Calculated properties

r²SCAN run on monoclinic V3MnIr6 [P21/m] finished: cell volume V (Z = 2) = 275.2 Å³, volume per atom = 13.76 Å³
GGA-PBEsol run on Mg4TiN4 [P-43m] finished: unit cell volume (Z = 1) = 111.1 Å³, volume per atom = 12.34 Å³
r²SCAN run on Cu4WO5 [I4] finished: conventional cell volume (20 atoms) = 260.0 Å³
optPBE-vdW run on tetragonal RuPt3 [I4/mmm] finished: cell volume (8 atoms) = 122.7 Å³
HSE06 run on KVO3 [Pbcm] finished: cell volume = 325.8 Å³, number of formula units Z = 4, volume per atom = 16.29 Å³
GGA-PBE run on orthorhombic NbTi3Si2Ge2 [Pmmm] finished: unit-cell volume (Z = 1) = 126.1 Å³
r²SCAN run on filled skutterudite BaFe4Sb12 finished: conventional cell volume = 792.5 Å³, number of formula units Z = 2
MACE-MPA-0 (machine-learned potential) run on rhombohedral Ca3Ce3CdPb [R-3m] finished: volume of the unit cell (hexagonal axes) = 736.2 Å³, number of atoms in the cell = 24
SevenNet-l3i5 (machine-learned potential) run on Ir2Ni [I4/mmm] finished: volume of the conventional unit cell = 81.30 Å³, number of formula units Z = 2, volume per atom = 13.55 Å³
SG4 run on AlCu [I41/amd] finished: volume of the unit cell (Z = 4) = 105.6 Å³, volume per atom = 13.20 Å³
MACE-MPA-0 (machine-learned potential) run on RuWCN [Pmm2] finished: unit cell volume (4 atoms) = 39.29 Å³
r²SCAN run on orthorhombic Mg4CoCu3 [Pmm2] finished: unit cell volume (Z = 1) = 125.9 Å³, volume per atom = 15.74 Å³